DFT results

tetragonal SnMg2SiAs4 (I-4) (under biaxial strain of +2% in the (100) plane) was studied in r²SCAN, where its conduction-band effective mass equals 0.12 m0.
Neutral V(Ti) (11-fold site) in tetragonal Ti5GaSi2 (titanium gallium silicide) (I4/mcm) (32-atom supercell, referenced to the pure elements) was studied in DFT-LDA (remark: doubtful: it includes the strain energy of another functional's geometry), where its defect formation enthalpy ΔHf equals 3.17 eV.
Within r2SCAN+U, inverse spinel Al2NiO4 (P4122) is found to have an E_hull of 0.0 meV/atom and a density ρ of 4.52 g/cm^3. In experiments on Al2NiO4 (cubic, Fd-3m), the density is 4.45 g/cm³ (theoretical density).
Within r2SCAN+rVV10, monoclinic Tl2Ac2US6 (thallium actinium uranium sulfide) (C2/m) is found to have an E_hull of 124 meV/atom, an atomisation energy per atom of 5.05 eV atom⁻¹, a density ρ of 6.16 g/cm^3 and a formation energy E_f calculated with spin–orbit coupling (SOC) of -1.670 eV atom⁻¹.
triclinic Se2S (P1) was studied in r2SCAN+rVV10, where its G-modulus equals 4.7 GPa, its Young's modulus equals 12.4 GPa, its Poisson ratio equals 0.32, its density ρ equals 3.58 g/cm^3, its modulus of hydrostatic compression equals 10.9 GPa and its elastic anisotropy (universal index) equals 1.5.
Within r²SCAN, tetragonal YNiGa3Ge (yttrium nickel gallium germanide) (I4mm) is found to have an enthalpy of formation of -0.53 eV atom⁻¹.
Zr12In3Al (P4/mmm) was studied in r²SCAN, where its avg. Bader charge (Zr) equals 0.48 e, its avg. Bader charge (In) equals -1.48 e and its avg. Bader charge (Al) equals -1.27 e.
Within r²SCAN, monoclinic Sr2CaAl2P4 (strontium calcium aluminum phosphide) (C2/m) is found to have a mean onsite force constant of the strontium atoms of 61 N/m, a mean onsite force constant of the calcium atoms of 96 N/m, a mean onsite force constant of the aluminum atoms of 151 N/m and a mean onsite force constant of the phosphorus atoms of 123 N/m.
tetragonal CaLaGa2 intermetallic (P4/mmm) was studied in r²SCAN, where its avg. Bader charge (Ca) equals 1.31 e, its avg. Bader charge (La) equals 1.18 e and its avg. Bader charge (Ga) equals -1.25 e.
A (110) slab of orthorhombic MnSO4 (Cmcm) (outermost layer a half layer of Mn, subsurface O, from the bulk band edges) was studied in HSE, where its E_vac − E_CBM equals 1.27 eV.
Within the study of a defect (r2SCAN+rVV10, along one configuration coordinate), P(Se) in trigonal ordered Mg0.8Cd0.2Se (P3m1) is found to have a full width at half height of the defect luminescence band at 300 K of 0.34 eV and a Huang–Rhys parameter S of the defect center of 11.5.
Within r²SCAN, rhombohedral CdCo3O4 (cadmium cobalt oxide) (R-3m) (remark: not the ground state; doubtful: the run may have ended in a false, metastable or unconverged electronic or spin state; without LO-TO splitting) is found to have a top zone-centre optical mode of 478 cm-1.
Within PET-OMAD-S (machine-learned potential), Be2Si2P3Sb (C2) (remark: without LO-TO splitting) is found to have a top zone-centre optical mode of 589 cm-1.
Within r2SCAN+rVV10, a film of Cu3Al(100) [Pmmn] on AlN(10-10) [P63mc] is found to have a minimum interfacial distance of 1.95 angstrom and an interfacial dipole energy of 0.782 eV.
orthorhombic CaAu4In intermetallic (Cmmm) was studied in r²SCAN, where its unscreened Drude plasma energy equals 6.29 eV, its lowest bare plasma energy over all polarisations equals 5.55 eV, its lowest volume plasmon energy Ep equals 11.18 eV, its plasmonic quality factor −ε1/ε2 at 633 nm equals 0.80, its solar absorptance of an opaque sample equals 28 % and its visible transmittance T_vis at a film thickness of 10 nm equals 27 %.
orthorhombic SrHgSn2 intermetallic (Cmcm) was studied in r²SCAN, where its average volume per atom equals 30.1 Å3/atom.
Within GGA-PBEsol, MgZn2Hg2Te5 (Imm2) is found to have a minimum optical phonon frequency ω_min at the Γ point (imaginary modes negative) of 21.87 cm-1.
Within r²SCAN, cubic LiZnN (lithium zinc nitride) (F-43m) is found to have an electron–LO-phonon coupling constant αe of 0.463, a polaronic binding energy of a conduction electron of 33 meV, a conduction-band polaron mass of 0.16 m0, an αh of 1.10, a polaron binding energy Ep (holes) of 80 meV and a polaron effective mass mp* (holes) of 1.2 m0.
Within PET-OMAD-S (machine-learned potential), YZrF6 (Fm-3m) (+1.5% uniaxial strain along [110]) is found to have an E_strain of 0.295 meV/atom and a tension-positive uniaxial stress of 0.294 GPa.
Within r2SCAN+rVV10, Co(0001) deposited on MgF2(100) (remark: this method failed a lab check: a work of adhesion's change between two substrates) is found to have an ideal work of separation of 0.42 J/m^2, a work of adhesion (limited to the metal's work of cohesion) of 0.42 J/m^2 and an equilibrium contact angle of 147 deg.
A sheet of monoclinic Ga3In5Te2Se6 (Cm) (2-layer slab) was studied in HSE06+D3, where its energy of cleavage equals 0.18 J/m^2.
GaN (gallium nitride) was studied in r²SCAN, where its frequency ω of the strongest infrared-active mode equals 554 cm-1, its infrared intensity IIR of the strongest IR-active phonon equals 1158 km/mol, its summed IR intensity ΣI_IR equals 1797 km/mol and its maximum polar LO phonon wavenumber equals 739 cm-1. In experiments on it, the zone-centre LO phonon is 742 cm⁻¹ (wurtzite, 298 K, E1, Raman).
orthorhombic Ba2Au6AlSi (barium gold aluminum silicide) (Immm) was studied in r²SCAN, where its position of the reflectivity dip equals 460 nm and its reflectance at the dip minimum equals 40 %.
MnPt4 (C2/m) was studied in r²SCAN (remark: metallic, and in good metals electrons carry most of the heat), where its B/G equals 2.71, its longitudinal speed of sound equals 4.35 km/s, its vt equals 2.16 km/s, its average acoustic velocity equals 2.43 km/s, its T_Debye equals 292 K and its glass limit of κ_lat equals 0.79 W/(m·K).
Within r²SCAN, RbPt(PO4)2 (P-3) is found to have a site-resolved magnetic moment (Pt) of 0.23 μ_B.
A C(B)-C(B) pair in cubic BN (F-43m) was studied in PBE0, where its binding energy of the complex (C(B)^{+1} + C(B)^{+1} -> (C(B)–C(B))^{+2}, positive = bound) equals -0.81 eV, its binding energy of the complex (C(B)^{0} + C(B)^{+1} -> (C(B)–C(B))^{+1}, positive = bound) equals 0.53 eV and its binding energy of the complex (C(B)^{-1} + C(B)^{+1} -> (C(B)–C(B))^{0}, positive = bound) equals 1.54 eV.
Within GGA-PBEsol, tetragonal GaAlNaLiS4 (I-4) is found to have an enthalpy of formation of -1.11 eV atom⁻¹.
Within r²SCAN, tetragonal ordered Hf0.5Ti1.5Fe (P4/mmm) is found to have a stiffness matrix element C11 of 206 GPa, a stiffness matrix element C12 of 41.7 GPa, a stiffness matrix element C13 of 72.3 GPa, a stiffness matrix element C33 of 184 GPa, a stiffness matrix element C44 of 54.8 GPa and a stiffness matrix element C66 of 47.7 GPa.
Within r²SCAN, monoclinic MgAuGa3 intermetallic (P21/m) is found to have a mean atoms-in-molecules (AIM) basin volume for Mg of 6.7 Å³, a mean atoms-in-molecules (AIM) basin volume for Au of 28.4 Å³ and a mean atoms-in-molecules (AIM) basin volume for Ga of 18.2 Å³.
SrMgPdGe2 (I-4m2) (+3% shear strain between [100] and [001]) was studied in HSE03, where its density of states within about 0.2 eV of the Fermi energy equals 0.292 states/eV per atom, its E_strain equals 3.119 meV/atom and its shear stress component equals 1.543 GPa.
Ca2AuSi2 (Immm) was studied in r²SCAN, where its G-modulus equals 41 GPa and its Young's modulus equals 101 GPa.
Within DFT-LDA, BaPtZnIn (R3m) (+1.5% uniaxial strain along [0001]) is found to have a theoretical band gap of 0.00 eV.